Computed values

formula & space group & theory & result \\
\hline
trigonal SnGe4C & P3m1 & PBEsol & unit cell volume 125.4 Å³; number of atoms in the cell 6 \\
trigonal AgAlS2 & P3m1 & WC & cell volume 71.88 Å³; number of formula units Z 1 \\
hexagonal Ti2InP & P63/mmc & r²SCAN & volume of the unit cell 145.0 Å³; number of formula units Z 2 \\
tetragonal V3MnFe2 & P4/mmm & r²SCAN & volume of the unit cell 78.78 Å³; number of formula units Z 1; volume per atom 13.13 Å³ \\
orthorhombic LiSrBi & Pnma & r2SCAN+rVV10 & unit cell volume (12 atoms) 342.7 Å³; volume per atom 28.56 Å³ \\
chalcopyrite AgGaTe2 & - & PET-OMAD-S+D3(BJ) (machine-learned potential) & unit cell volume (16 atoms) 461.9 Å³ \\
cubic Rb7NaGe6Si2 & Pa-3 & r²SCAN & conventional cell volume 2277 Å³; number of formula units Z 4 \\
trigonal VMoN2 & P-3m1 & SevenNet-l3i5 (machine-learned potential) & cell volume 37.93 Å³; number of formula units Z 1 \\